With r²SCAN with HSE06 band edges, we obtain for a tantalum atom occupying a hafnium lattice site (TaHf) in HfO2 (space group Pca21, no. 29) (remark: further charges may be stable) a unpaired electrons (charge +1) of 0.00, a unpaired electrons (charge 0) of 1, a unpaired electrons (charge -1) of 2 and a unpaired electrons (charge -3) of 0.00. Calculations on an aluminum atom occupying a magnesium lattice site (AlMg) in BaMg(CO3)2 (space group R-3, no. 148) with r²SCAN with HSE06 band edges (remark: further charges may be stable) yield a unpaired electrons (charge +1) of 0.00 and a unpaired electrons (charge 0) of 1. Calculations on Cl on O's site in Bi6WO12 (space group R-3) (site 18f at 0.04 0.17 0.88) with r²SCAN+rVV10 with HSE06 band edges (remark: further charges may be stable) yield a unpaired electrons (charge +1) of 0.00 and a unpaired electrons (charge 0) of 1. With r²SCAN with HSE06 band edges, we obtain for Nb on Zr's site in Ba2PtZrO6 (space group Fm-3m) (remark: further charges may be stable) a unpaired electrons (charge +1) of 0.00 and a unpaired electrons (charge 0) of 1. Calculations on a lithium atom occupying a cadmium lattice site (LiCd) in MgCdSe2 (space group P-4m2, no. 115) with r²SCAN+rVV10 with HSE06 band edges (remark: further charges may be stable) yield a unpaired electrons (charge 0) of 1 and a unpaired electrons (charge -1) of 0.00. Calculations on antisite nitrogen on the aluminum sublattice (NAl) in Al6C3N2 (space group R-3m, no. 166) (site 6c at 0 0 0.19) with r²SCAN with HSE06 band edges (remark: further charges may be stable) yield a unpaired electrons (charge +1) of 1. Calculations on antisite sulfur on the mercury sublattice (SHg) in Hg3CdS4 (space group I-42m, no. 121) (site 2a at 0 0 0) with r²SCAN+rVV10 with HSE06 band edges (remark: further charges may be stable) yield a unpaired electrons (charge +2) of 0.00, a unpaired electrons (charge +1) of 1 and a unpaired electrons (charge 0) of 0.00. With r²SCAN with HSE06 band edges, we obtain for a silicon atom occupying an arsenic lattice site (SiAs) in AuAsO4 (space group C2/c, no. 15) a unpaired electrons (charge 0) of 1 and a unpaired electrons (charge -1) of 0.00. Calculations on an arsenic-site vacancy (VAs) in SrZn2As2 (space group P-3m1, no. 164) with r²SCAN with HSE06 band edges (remark: further charges may be stable) yield a unpaired electrons (charge +1) of 0.00, a unpaired electrons (charge -1) of 0.00 and a unpaired electrons (charge -2) of 1. With r²SCAN+rVV10 with HSE06 band edges, we obtain for an arsenic atom occupying a selenium lattice site (AsSe) in rock-salt CaSe a unpaired electrons (charge +1) of 2, a unpaired electrons (charge 0) of 1 and a unpaired electrons (charge -1) of 0.00. Calculations on a nitrogen atom occupying a sulfur lattice site (NS) in ZnIn2Se2S2 (space group P1, no. 1) (site 1a at 0.35 0.37 0.25) with r²SCAN+rVV10 with HSE06 band edges yield a unpaired electrons (charge 0) of 1 and a unpaired electrons (charge -1) of 0.00.